First-principles data

With PBEsol, we obtain for trigonal Na<sub>3</sub>InCl<sub>6</sub> a unit-cell volume (20 atoms) of 510.4 Å³.
Calculations on NiSbF in Pmmn with r2SCAN yield a volume of the conventional unit cell of 88.14 Å³ and a number of formula units Z of 2.
Calculations on CeFe₆Ga₆ in Immm with r2SCAN yield a unit cell volume (26 atoms) of 378.8 Å³.
Calculations on SrCuCdF<sub>7</sub> in P2<sub>1</sub>/c with r²SCAN+U yield a unit cell volume (Z = 4) of 514.0 Å³.
With WC, we obtain for MnFePd<sub>2</sub> in I-4m2 a cell volume V of 109.0 Å³, a number of atoms in the cell of 8 and a volume per atom of 13.62 Å³.
Calculations on antifluorite Li<sub>2</sub>S with PBEsol yield a unit-cell volume (Z = 4) of 180.8 Å³ and a volume per atom of 15.07 Å³.
With PBEsol, we obtain for O1-LiTiS<sub>2</sub> a cell volume V (Z = 1) of 61.05 Å³ and a volume per atom of 15.26 Å³.
With LDA, we obtain for Na<sub>2</sub>Al<sub>2</sub>Po<sub>3</sub>Te in Fmm2 a conventional cell volume of 938.3 Å³, a number of formula units Z of 4 and a volume per atom of 29.32 Å³.
With r²SCAN+SOC, we obtain for Mg3ZnSe3Te in Pm a unit cell volume (8 atoms) of 216.3 Å³ and a volume per atom of 27.03 Å³.
Calculations on AcNiGe in P4/nmm with PBEsol yield a conventional cell volume (Z = 2) of 130.7 Å³.
Calculations on NdSb in Fm-3m with r2SCAN yield a cell volume V of 262.2 Å³ and a number of formula units Z of 4.
With MACE-MPA-0 (machine-learned potential), we obtain for Ti<sub>3</sub>Ta<sub>2</sub>Pt<sub>4</sub>Cu in P4mm a cell volume (10 atoms) of 156.4 Å³.
With r2SCAN, we obtain for Na3Ta3WN8 in R-3m a conventional cell volume (hexagonal axes) of 564.8 Å³, a number of atoms in the cell of 45 and a volume per atom of 12.55 Å³.
With PBEsol+D3, we obtain for Mg<sub>5</sub>ZnO<sub>6</sub> in C2/m a unit cell volume of 224.3 Å³, a number of formula units Z of 2 and a volume per atom of 9.347 Å³.
With r²SCAN+rVV10, we obtain for Ge3As2Se3 in R-3m a unit cell volume (hexagonal axes, Z = 12) of 2454 Å³.
With PBEsol, we obtain for MoGaO<sub>4</sub> in Cmmm a unit cell volume (Z = 2) of 125.3 Å³ and a volume per atom of 10.44 Å³.
With r2SCAN, we obtain for CaNb<sub>4</sub>Pd<sub>2</sub> in P6<sub>3</sub>/mmc a cell volume V of 274.4 Å³ and a number of atoms in the cell of 14.
With PET-OMat-S (machine-learned potential), we obtain for Cs₈SeSTe₂ in P2/m a conventional cell volume of 657.9 Å³ and a number of formula units Z of 1.
With r2SCAN, we obtain for Zr<sub>7</sub>Be<sub>2</sub>Te<sub>2</sub> in Imm2 a unit-cell volume of 465.1 Å³ and a number of atoms in the cell of 22.
Calculations on CdZnSe<sub>2</sub> in P6<sub>3</sub>mc with r2SCAN yield a unit cell volume of 205.6 Å³ and a number of formula units Z of 2.
Calculations on YZnPS in R-3m with rev-vdW-DF2 yield a cell volume (hexagonal axes) of 519.5 Å³ and a number of atoms in the cell of 24.
With r2SCAN, we obtain for Cu<sub>4</sub>MgO<sub>5</sub> in I4/m a unit cell volume (20 atoms) of 200.4 Å³ and a volume per atom of 10.02 Å³.
Calculations on Eu2MgReO6 in P21/c with r2SCAN yield a unit cell volume of 241.4 Å³ and a number of atoms in the cell of 20.
Calculations on Zr<sub>2</sub>Ag<sub>2</sub>Al in P4/mbm with r2SCAN yield a unit cell volume of 198.1 Å³ and a number of atoms in the cell of 10.
Calculations on Hf<sub>2</sub>ZrS<sub>6</sub> in P-31m with r²SCAN+D3(BJ) yield a conventional cell volume of 201.2 Å³, a number of atoms in the cell of 9 and a volume per atom of 22.35 Å³.
With r2SCAN, we obtain for SrCdYTaO<sub>6</sub> in F-43m a cell volume of 558.9 Å³, a number of atoms in the cell of 40 and a volume per atom of 13.97 Å³.
Calculations on Mg2AgZnHg2 in C2/m with HSE06 yield a unit cell volume (Z = 2) of 242.6 Å³ and a volume per atom of 20.21 Å³.
Calculations on NaLiH<sub>2</sub> in P4/mmm with PBE yield a cell volume V of 45.37 Å³ and a number of formula units Z of 1.
With HSE06+D3(BJ), we obtain for Ta<sub>2</sub>Se in P4/nmm a volume of the unit cell of 103.4 Å³ and a number of formula units Z of 2.
With r²SCAN+rVV10, we obtain for GeSe2 in Ibam a cell volume (Z = 4) of 348.5 Å³.
With r2SCAN, we obtain for Cs2TiO(P2O7) in Pnma a cell volume V of 944.8 Å³ and a number of atoms in the cell of 52.
With PET-OMat-S (machine-learned potential), we obtain for A15 V<sub>3</sub>Au a unit cell volume (8 atoms) of 115.7 Å³.